First-principles data

Cs2HgSnTe4 (I-42m) (temperature: 300) was studied in Boltzmann equation in r2SCAN+rVV10, where its r²SCAN+rVV10 κl,avg at T = 300 K equals 0.64 W/(m K), its lattice thermal conductivity along the least conductive direction at 300 K (BTE, r2SCAN) equals 0.51 W/(m K), its κL anisotropy (max/min) at 300 K from the r²SCAN phonon BTE equals 1.79, its r2SCAN BTE mode-averaged phonon linewidth normalized by frequency at 300 K equals 4.00 % and its Wigner coherence term as a fraction of the total lattice thermal conductivity at 300 K (r2SCAN, Boltzmann transport) equals 10.00 %.
Within Boltzmann equation in r2SCAN+rVV10, ordered WSe1.5S0.5 (P63/mmc) (temperature: 300) is found to have a r²SCAN+rVV10 κl,avg at T = 300 K of 38.3 W/(m K), a lattice thermal conductivity along the least conductive direction at 300 K (BTE, r2SCAN) of 2.64 W/(m K), a κL anisotropy (max/min) at 300 K from the r²SCAN phonon BTE of 21.25, a r2SCAN BTE mode-averaged phonon linewidth normalized by frequency at 300 K of 0.22 % and a Wigner coherence term as a fraction of the total lattice thermal conductivity at 300 K (r2SCAN, Boltzmann transport) of 1.30 %.